DFT results

- La2Pd4AgAs3 (#115): r2SCAN minimum Pd–As interatomic distance 2.43 angstrom, minimum Pd–Ag interatomic distance 2.60 angstrom, minimum La–As interatomic distance 3.30 angstrom
- Rb2SnTeSe2 (P-1): r²SCAN+rVV10 minimum Sn–Se interatomic distance 2.47 angstrom, minimum Sn–Te interatomic distance 2.69 angstrom, minimum Rb–Se interatomic distance 3.34 angstrom
- Ba3AsN (#194): r²SCAN+rVV10 minimum Ba–N interatomic distance 2.64 angstrom, minimum Ba–As interatomic distance 3.63 angstrom
- MnF3 (manganic fluoride) (#136): r²SCAN+U minimum Mn–F interatomic distance 1.83 angstrom
- RbPrHgTe3 (Cmcm): r²SCAN+rVV10 minimum Hg–Te interatomic distance 2.80 angstrom, minimum Pr–Te interatomic distance 3.21 angstrom, minimum Rb–Te interatomic distance 3.65 angstrom
- HfSb (P213): r2SCAN minimum Hf–Sb interatomic distance 2.92 angstrom
- Na4CrTi3S8 (R3m): r2SCAN minimum Cr–S interatomic distance 2.43 angstrom, minimum Ti–S interatomic distance 2.44 angstrom, minimum Na–S interatomic distance 2.80 angstrom
- GaSi2HS (R3m): r²SCAN+rVV10 minimum Si–H interatomic distance 1.49 angstrom, nearest-neighbour Si–Si distance 2.30 angstrom, minimum Ga–S interatomic distance 2.38 angstrom